DFT results

| formula | symmetry | case | functional | result |
|---|---|---|---|---|
| ZrS2Br2 | C2/m | under biaxial strain of +2% in the (001) plane | PET-OMat-S+D3(BJ) (machine-learned potential) | lowest optical phonon at the zone centre (negative if imaginary) 59.08 cm⁻¹ |
| CdN6 | C2 | at p = 15 GPa | r2SCAN | lowest optical phonon at the zone centre (negative if imaginary) 71.00 cm⁻¹; mean electronic relative permittivity 4.416; long-wavelength refractive index (mean over directions) 2.101 |
| Mg3Ir2PdIn3 | P-62m | - | SevenNet-l3i5 (machine-learned potential) | lowest optical phonon at the zone centre (negative if imaginary) 58.07 cm⁻¹ |
| NbOCl2Br | C2/m | - | PET-OMat-S+D3(BJ) (machine-learned potential) | lowest optical phonon at the zone centre (negative if imaginary) -121.3 cm⁻¹ |
| In2ZnZrN4 | Pm | - | MACE-MPA-0 (machine-learned potential) | lowest optical phonon at the zone centre (negative if imaginary) 81.32 cm⁻¹ |
| CaInAlGe2 | P3m1 | - | r2SCAN | lowest optical phonon at the zone centre (negative if imaginary) 68.88 cm⁻¹ |
| ZrAs2O6F2 | P-3m1 | - | HSE06+D3 | lowest optical phonon at the zone centre (negative if imaginary) -30.68 cm⁻¹ |
| NbCoSi | P4/nmm | - | MACE-MPA-0 (machine-learned potential) | lowest optical phonon at the zone centre (negative if imaginary) 117.5 cm⁻¹ |
| VAu | P21/m | - | PET-OMAD-S (machine-learned potential) | lowest optical phonon at the zone centre (negative if imaginary) 39.50 cm⁻¹ |
| LiIrSe2 | P-3m1 | constrained to the LiIrS2 lattice | r2SCAN+D3(BJ)-ATM | lowest optical phonon at the zone centre (negative if imaginary) 184.9 cm⁻¹ |
| MgZnS2 | I-42d | at 1 GPa | PBEsol | lowest optical phonon at the zone centre (negative if imaginary) 95.30 cm⁻¹; mean electronic relative permittivity 5.014; long-wavelength refractive index (mean over directions) 2.239; birefringence (extraordinary less ordinary index) 0.017 |
| TiPt2In | Fm-3m | - | r2SCAN | lowest optical phonon at the zone centre (negative if imaginary) 32.71 cm⁻¹ |